Calculated properties

r2SCAN with HSE06 band edges gives Y-site Zr (ZrY) in YBiO3 (Pnma, No. 62) an ε(1+/1−) − E_v of 2.72 eV and an E_c − ε(1+/1−) of 1.23 eV.
r²SCAN gives Y6ZnAl5 (Cmmm, No. 65) an interband part of Im ε(ω) at a photon energy of 0.5 eV of 4.3, an interband part of Im ε(ω) at a photon energy of 0.75 eV of 4.8, an interband part of Im ε(ω) at a photon energy of 1 eV of 10, an interband part of Im ε(ω) at a photon energy of 1.25 eV of 23, an interband part of Im ε(ω) at a photon energy of 1.5 eV of 42 and an interband part of Im ε(ω) at a photon energy of 2 eV of 30.
GGA-PBEsol predicts that Hg2ZnCdS4 (Pm) (2 + 2 superlattice) has a calculated E_gap of 0.27 eV.
r²SCAN gives GdPdSi (Pmmn, No. 59) a Gd 5d projected DOS at the Fermi level (states/eV per Gd atom) of 0.35, a Gd 4f projected DOS at the Fermi level (states/eV per Gd atom) of 0.030, a Pd 4d projected DOS at the Fermi level (states/eV per Pd atom) of 0.17 and a Si 3p projected DOS at the Fermi level (states/eV per Si atom) of 0.33.